We ran r²SCAN+rVV10 on Rb3Ca2US6 (space group C2/m) and found that its sulfur 3p band centre (filled states only, valence band top at zero) is -1.70 eV. We ran r²SCAN+rVV10 on GdInTeSe (space group R3m, No. 160) and found that its calculated electronic band gap is 0.6 eV. We ran r²SCAN shifted to the HSE06 gap on Fr2LiAsO4 (space group Cmc2_1, No. 36) and found that its long-wavelength index of refraction is 1.71, its high-frequency dielectric constant ε∞ is 2.94, its index of refraction at 589 nm is 1.73, its birefringence Δn at long wavelengths is 0.006, its birefringence (λ = 589 nm) is 0.006 and its Abbe number (νd) is 52. When cubic Cr3B7O13Cl is calculated with r²SCAN+U, the magnetization M is 0.0 Bohr magnetons per atom. When AsP5 (space group Cm, No. 8) (at 600 K) is calculated with r²SCAN+rVV10, the size of cubic forces relative to harmonic forces in per cent for classical thermal motion is 20, the percent 4-phonon contribution to τ⁻¹ of heat-carrying phonons is 15 and the percentage of κ_lat carried by phonon coherences is 1. We ran r2SCAN meta-GGA on Sc2RhPt3Si4 (space group P-4m2, No. 115) and found that its elastic constant C11 is 234 GPa, its elastic constant C12 is 132 GPa, its elastic constant C13 is 159 GPa, its elastic constant C33 is 258 GPa, its elastic constant C44 is 60.3 GPa and its elastic constant C66 is 94.4 GPa. We ran r2SCAN meta-GGA on YMgTiS4 (space group Imma) and found that its electron effective mass along the c axis is 0.70 m0, its conduction-band effective mass along b is 0.83 m0 and its electron effective mass along the a axis is 0.88 m0. We ran r2SCAN meta-GGA on ScSn (space group Cmcm, No. 63) (wavelength: 633, thickness: 10) and found that its b* is -4, its metric chroma (C*) is 6, its solar absorptance of a flat surface is 51 %, its luminous transmittance in daylight (10 nm film) is 33 %, its hyperbolic bandwidth is 0.00 eV and its reflectance difference between polarizations at 633 nm is 7 points.